[r²SCAN] ordered PbS0.5Te0.5 in No. 12: unit cell volume (8 atoms) = 244.2 Å³, volume per atom = 30.52 Å³